{"compound": "Mn3Co", "space_group": "Pmmn, orthorhombic", "method": "DFT-PBEsol", "unit cell volume (Z = 2) [Å³]": 81.15}
{"compound": "Hf4Sn3Ge", "space_group": "P-43m, cubic", "method": "DFT (r2SCAN)", "volume of the unit cell [Å³]": 262.2, "number of formula units Z": 1}
{"compound": "Sn2BiSbTe5", "space_group": "P1, triclinic", "method": "PET-MAD-S 1.6 (machine-learned potential)", "unit-cell volume [Å³]": 625.2, "number of atoms in the cell": 18}
{"compound": "NdBi2AuO4", "space_group": "P4/mmm", "method": "DFT (r2SCAN)", "cell volume [Å³]": 140.4, "number of atoms in the cell": 8}